Within r²SCAN, PdRuMg4La2 (Amm2, No. 38) is found to have a D(EF) of 0.62 per eV per atom.
Within HSE06+SOC, Sr3Ba3Sb2N2 (P63/mmc, No. 194) is found to have a 600 K thermoelectric power (TEP) without doping of 184 μV K⁻¹ and a 900 K thermoelectric power (TEP) without doping of 61 μV K⁻¹.
Within r²SCAN, Cu2NiCa3 (Pnma, No. 62) is found to have a main component Vzz of the EFG tensor at Ni of 1.78 ×10²¹ V/m², a Ni quadrupolar asymmetry parameter ηQ of 0.20, a magnitude of the Ni quadrupole coupling constant of 6.96 MHz and a highest zero-field quadrupole resonance frequency of the Ni nuclei of 3.50 MHz.
SnGe4C (I-4m2, No. 119) was studied in HSE06, where its electronic DOS in a window of about ±0.2 eV centered on the Fermi energy equals 0.082 states/eV per atom.
Within HSE06, Sn3MnLi2O8 (R-3m, No. 166) is found to have a calculated VBM–CBM gap of 2.18 eV.
Within r²SCAN+SOC, PbV5 (Cmmm, No. 65) is found to have an electronic DOS in a window of about ±0.2 eV centered on the Fermi energy of 0.862 states/eV per atom.
the cubic NiMnSb(110)/tetragonal AgGaSe2(101) interface was studied in r²SCAN+rVV10 with HSE06 band edges (remark: this method failed a lab check: a barrier's change between two metals on one substrate), where its electron Schottky barrier equals 0.37 eV and its hole Schottky barrier equals 1.02 eV.
Ga2CdZnO5 (R3m, No. 160) (1 + 1 superlattice) was studied in PBEsol, where its calculated VBM–CBM gap equals 0.32 eV.
Within r²SCAN+U+rVV10, NaV3Br8 (R-3m) is found to have a maximum ρλ over the transport axes of 221 ×10⁻¹⁶ Ω m² and a spin polarization of the current of 100 %.
Eu_Zn in AlGaZnO4 (Imma, No. 74) was studied in r²SCAN with HSE06 band edges, where its number of unpaired electrons (q = +1) equals 6 and its number of unpaired electrons (q = 0) equals 7.
V_O in niobium pentoxide (P1, No. 1) (site 1a at 0.86 0.31 0.41) was studied in r²SCAN with HSE06 band edges (remark: further charges may be stable), where its number of unpaired electrons (q = +2) equals 0.00 and its number of unpaired electrons (q = +1) equals 1.
the KNbxSb1−xO3 (x = 0.5)–AgTaO3 heterointerface (substrate: LSAT(001)) was studied in a dielectric-dependent hybrid+SOC, where its valence band offset ΔEv (positive if lower in the second layer) equals -1.328 eV, its calculated Eg(first layer) equals 5.194 eV and its calculated Eg(second layer) equals 3.065 eV.
Within r²SCAN, Ag3K4F10 (I4/mmm, No. 139) is found to have a net magnetization of 0.04 Bohr magnetons per atom.
In5Rh6Ta (Cmmm, No. 65) was studied in r²SCAN, where its elastic constant C44 equals 88.6 GPa, its elastic constant C55 equals 82.8 GPa and its elastic constant C66 equals 84.8 GPa.
NaPd2PtSi2 (Imm2) was studied in r²SCAN, where its main component Vzz of the EFG tensor at Pd equals 3.50 ×10²¹ V/m², its Pd quadrupolar asymmetry parameter ηQ equals 0.91 and its magnitude of the Pd quadrupole coupling constant equals 55.8 MHz.
Within r²SCAN, InZn6La2 (P-3m1, No. 164) is found to have an unscreened Drude ħω_p of 4.16 eV, a minimum unscreened plasma energy over polarizations of 3.95 eV, a lowest-energy plasmon of 12.32 eV, a plasmonic figure of merit −ε′/ε″ at 633 nm of 0.39, a solar-weighted absorptance of an optically thick sample of 34 % and a VLT (10 nm film) of 22 %.